compound  symmetry  system  functional  result
Ag4HgGe2S7  #9  Tb_Hg center, in the growth that favours it most  r²SCAN with HSE06 band edges  formation energy at the VBM for charge state +1 -0.18 eV; formation energy at the VBM for charge state 0 1.43 eV; formation energy at the VBM for charge state -1 3.10 eV
Co2Rh3Ir3  #71  -  DFT (r2SCAN)  average atomic basin volume of cobalt from Bader analysis 9.9 Å³; average atomic basin volume of rhodium from Bader analysis 13.3 Å³; average atomic basin volume of iridium from Bader analysis 15.4 Å³
BaCo(SO4)2  #148  -  r²SCAN+U  theoretical bandgap 3.9 eV
MgIr2Zn6  R-3m  -  DFT (r2SCAN)  ρ × λ (worst axis) 27.3 ×10⁻¹⁶ Ω m²
TiCu2P  #141  neutral V_Ti center, Ti-rich  DFT (r2SCAN)  E_f 2.4 eV
Ti3Pt2In3  #189  -  DFT (r2SCAN)  shear modulus of elasticity 60.7 GPa; modulus of elasticity in tension 158 GPa; negative ratio of transverse to axial strain 0.30; volumetric mass density 10.1 g cm⁻³; K 134 GPa; universal elastic anisotropy index 0.08
MgTiSn4  #140  -  DFT (r2SCAN)  Ti 3d partial density of states at the Fermi level per eV per Ti atom 1.36; Sn 5s partial density of states at the Fermi level per eV per Sn atom 0.044; Sn 5p partial density of states at the Fermi level per eV per Sn atom 0.48
Fe2NiRh  #47  -  DFT (r2SCAN)  Fe local moment 3.25 μ_B; Ni local moment 0.91 μ_B; Rh local moment 0.88 μ_B
Mg2ZnIn8  #123  -  DFT (r2SCAN)  electric field gradient Vzz at Mg 0.19 ×10²¹ V/m²; η of the EFG at Mg 0.00; unsigned quadrupole coupling constant (QCC) of Mg 0.903 MHz; highest nuclear quadrupole resonance frequency of magnesium 0.271 MHz
Fe2Ge3O8  #12  -  hybrid DFT (HSE06)  largest absolute integrated magnetization in any Fe atomic sphere 3.38 μ_B
NbCrB  Pnma  -  DFT (r2SCAN)  bulk elastic modulus 273 GPa
Al0.5625In0.4375P/In0.25Ga0.75As0.4375P0.5625 interface grown on GaAs(001)  -  -  HSE06 + spin-orbit coupling  valence band offset (first layer relative to the second layer) -0.570 eV; theoretical Eg(first layer) 2.177 eV; theoretical Eg(second layer) 1.598 eV